Computed values

r2SCAN+rVV10 run on RbCs2O(10-13) slab in P-3m1 (remark: perhaps lowered by a distortion) finished: surface energy γ = 0.08 J m⁻²
DFT (r2SCAN) run on Ti3ZnBi2Sr2O12(1 3 1) slab in Cmm2 finished: surface energy γ = 1.03 J m⁻²
r2SCAN+rVV10 run on CsW2NO2F14(1 1 1) slab in P-1 (remark: perhaps lowered by a distortion) finished: surface energy γ = 0.92 J m⁻²
r2SCAN+rVV10 run on Tl4SiCS6(-1 1 1) slab in P-1 finished: surface energy γ = 0.25 J m⁻²
DFT (r2SCAN) run on Zn2CdGe3As2P4(1 1 0) slab in I-42d finished: surface energy γ = 0.75 J m⁻²
DFT (r2SCAN) run on Th2Ge(1 0 3) slab in I4/mcm finished: surface energy γ = 1.41 J m⁻²
r2SCAN+rVV10 run on MoW3(2 2 1) slab in Pm-3n finished: surface energy γ = 4.09 J m⁻²
DFT (r2SCAN) run on In5LiO8(3 1 1) slab in F-43m (remark: may be polar) finished: surface energy γ = 1.19 J m⁻²
r2SCAN+rVV10 run on 2H-gallium antimonide(10-10) slab, outermost layer GaSb, subsurface GaSb finished: surface energy γ = 0.59 J m⁻²
DFT (r2SCAN) run on ZnMg2O3(1 0 3) slab in Immm finished: surface energy γ = 0.99 J m⁻²
DFT (PBEsol) run on AlMo(0 0 1) slab in Fd-3m, slab thickness = 9.3 Å finished: surface energy γ = 2.48 J m⁻²
DFT (r2SCAN) run on Ga2PdSc(1 1 0) slab in Cmcm, outermost layer Sc, subsurface Pd finished: surface energy γ = 1.61 J m⁻²
PET-OMat-S (machine-learned potential) run on CuSrAs(11-20) slab in P-6m2, slab thickness = 10.4 Å finished: surface energy γ = 0.83 J m⁻²
DFT (r2SCAN) run on V3AsO(1 0 0) slab in Cmcm finished: surface energy γ = 1.25 J m⁻²
r2SCAN+SOC run on Ba2Au2Sn in Immm, (010) surface, 12.8 Å film (remark: doubtful: it includes the strain energy of another functional's geometry) finished: surface energy γ = 0.48 J m⁻²
DFT (r2SCAN) run on SnHgTl2Se4(1 1 0) slab in I-42m finished: surface energy γ = 0.16 J m⁻²
DFT (r2SCAN) run on Nb2MgO4(0 1 0) slab in Pbcm, outermost layer half a plane of Mg, subsurface 2 O finished: surface energy γ = 1.52 J m⁻²
r2SCAN+U run on OsFeNi2O6(0001) slab in R3 finished: surface energy γ = 1.23 J m⁻²
hybrid DFT (HSE06) run on Ag4Au(0 0 1) slab in I4/mmm, slab thickness = 10.3 Å (remark: doubtful: it includes the strain energy of another functional's geometry) finished: surface energy γ = 0.84 J m⁻²
DFT (r2SCAN) run on La3Ga5O12 in Ia-3d, (110) surface finished: surface energy γ = 1.20 J m⁻²
DFT (r2SCAN) run on Ru2WMg(1 1 0) slab in Fm-3m, outermost layer Ru2WMg, subsurface Ru2WMg finished: surface energy γ = 2.64 J m⁻²
DFT (r2SCAN) run on GaCo4Fe(01-12) slab in P3m1 finished: surface energy γ = 2.13 J m⁻²
DFT (r2SCAN) run on InCa3Na3P4(21-30) slab in P6_3mc, outermost layer Na (out of NaCa), subsurface Ca, Na (out of NaInP), P, P, NaCa, P, InP (out of NaInP), Ca (out of NaCa) and NaCa finished: surface energy γ = 0.54 J m⁻²
r2SCAN+rVV10 run on HgMgSeS(10-10) slab in P3m1 finished: surface energy γ = 0.45 J m⁻²